Calculated properties

According to PET-OMat-S (machine-learned potential), FeTe in Fm-3m (remark: not the ground state) has a conventional cell volume of 160.9 Å³ and a number of atoms in the cell of 8.
At the r²SCAN level, La3SbBi2 in Immm shows a unit cell volume of 436.8 Å³, a number of formula units Z of 2 and a volume per atom of 36.40 Å³.
According to r²SCAN+U+rVV10, SrPb₂MnBr₈ in P2/m has a unit cell volume (Z = 1) of 403.6 Å³ and a volume per atom of 33.63 Å³.
According to PET-MAD-S 1.6 (machine-learned potential), GaAl₂B₂P₅ in R3m has a conventional cell volume (hexagonal axes) of 503.4 Å³ and a number of formula units Z of 3.
According to EAM (force field), PtAu in P6₃/mmc has a volume of the conventional unit cell (Z = 2) of 63.84 Å³.
According to PBE, WO3 in Cmcm has a volume of the unit cell of 230.1 Å³, a number of atoms in the cell of 16 and a volume per atom of 14.38 Å³.
According to PBEsol, CsRbZn₂P₂ in P3̄m1 has a unit cell volume of 158.7 Å³ and a number of formula units Z of 1.
At the r²SCAN+U level, Ni₇O₈ in Fm3̄m shows a unit-cell volume of 571.2 Å³ and a number of formula units Z of 4.